Computed values

## RhLiH3 (P6_3/mmc)
r²SCAN results
net moment: 0.00 μB/atom

## VNb3B4O16 (P-4m2)
DD-RSH-CAM with spin-orbit coupling results
theoretical band gap: 3.12 eV

## NaUN2 (C2/c)
r²SCAN results
volume: 14.7 Å³/atom

## ordered Sn0.375Si0.625 (P-43m)
GGA-PBE results
Vickers hardness (empirical estimate): 6.265 GPa
longitudinal speed of sound in a polycrystal: 5.435 km/s
transverse speed of sound in a polycrystal: 3.223 km/s
elastic Debye temperature: 359.6 K

## Mo3Al (P4/mmm)
EAM (force field) results
remark: doubtful: it relaxed to a cell whose proportions differ from the given one's by over 8%
lowest optical phonon at the zone centre (negative if imaginary): 135.7 cm⁻¹

## B1 SrS, -0.5% axial strain in the [001] direction
GGA-PBEsol results
density: 3.753 g/cm³
mean distance to the nearest neighbour: 2.969 Å
shortest distance from Sr to its first shell of neighbours: 2.969 Å
longest distance from Sr to its first shell of neighbours: 2.986 Å
mean transverse strain: 0.066 %
experiment: unstrained SrS (Fm-3m): density = 3.643 g/cm³

## TlCsF4 (I4_1/a)
r²SCAN results
volume: 20.2 Å³/atom

## HfCu2Cs2Te4 (C222)
r2SCAN+rVV10 results
volume: 32.9 Å³/atom

## YB3O6 (C2), spin polarization neglected
r²SCAN results
energy of formation: -2.93 eV/atom

## AlInScN3 (P3m1)
SevenNet-0 (machine-learned potential) results
elastic constant C44: 77.45 GPa
Poisson's ratio (Hill average): 0.326
longitudinal speed of sound in a polycrystal: 6.873 km/s
transverse speed of sound in a polycrystal: 3.495 km/s
elastic Debye temperature: 523.1 K

## BiBO3 (R3m)
HSE06+D3 results
net moment: 0.00 μB/atom

## Sr3CaB8O16 (P1)
r²SCAN results
density: 3.88 g/cm³
energy above competing phases: 6 meV/atom
cohesive energy: 6.58 eV/atom

## Y2SiCl2 (R-3m)
HSE results
theoretical least direct gap: 0.86 eV

## CaNaSb (Pnma)
GW (G₀W₀@r2SCAN) results
theoretical band gap: 2.24 eV

## La2BaS4 (Pnma)
HSE results
energy of formation: -2.42 eV/atom

## Ga2NP (R3m)
GGA-PBEsol results
bulk modulus: 111 GPa